Calculations on cubic BaSnO3 [Pm-3m] with r²SCAN, harmonic, at constant volume yield a constant-volume heat capacity at 298 K (r2SCAN, harmonic approximation) of 103.0 J/(mol K). Calculations on ordered Cu2CdSn0.875Si0.125Te4 [I-42m, #121] with r²SCAN+rVV10, harmonic, at constant volume yield a constant-volume heat capacity at 298 K (r2SCAN, harmonic approximation) of 192.8 J/(mol K). Calculations on AgCuGa2Se2Te2 [C2, #5] with r²SCAN+rVV10, harmonic, at constant volume yield a constant-volume heat capacity at 298 K (r2SCAN, harmonic approximation) of 191.2 J/(mol K). Calculations on ScPtAl [Pnma] with r²SCAN, harmonic, at constant volume yield a constant-volume heat capacity at 298 K (r2SCAN, harmonic approximation) of 69.0 J/(mol K). Calculations on ordered Mg0.8Cd0.2Te [P3m1, #156] with r²SCAN+rVV10, harmonic, at constant volume yield a constant-volume heat capacity at 298 K (r2SCAN, harmonic approximation) of 47.2 J/(mol K). Calculations on Ba3ZnAl4 [P63mc] with r²SCAN, harmonic, at constant volume yield a constant-volume heat capacity at 298 K (r2SCAN, harmonic approximation) of 189.6 J/(mol K). Calculations on Bi2SiO5 [Cmc21] with r²SCAN+rVV10, harmonic, at constant volume yield a constant-volume heat capacity at 298 K (r2SCAN, harmonic approximation) of 150.4 J/(mol K). Calculations on Cu4Cd2Zn [R-3] (element: Zn) with r²SCAN, harmonic, at constant volume yield a constant-volume heat capacity at 298 K (r2SCAN, harmonic approximation) of 168.0 J/(mol K). With r²SCAN, harmonic, at constant volume, we obtain for Li4ZnGa2 intermetallic [R-3m, #166] a constant-volume heat capacity at 298 K (r2SCAN, harmonic approximation) of 154.0 J/(mol K). Calculations on scandium germanide (Sc3Ge7) [Cmmm, #65] with r²SCAN, harmonic, at constant volume yield a constant-volume heat capacity at 298 K (r2SCAN, harmonic approximation) of 237 J/(mol K). With r²SCAN, harmonic, at constant volume, we obtain for Y2PtSi2 [C2/m] a constant-volume heat capacity at 298 K (r2SCAN, harmonic approximation) of 115.5 J/(mol K). With r²SCAN+rVV10, harmonic, at constant volume, we obtain for La3ZnSi2 [Cmcm] (element: Zn) a constant-volume heat capacity at 298 K (r2SCAN, harmonic approximation) of 142.2 J/(mol K).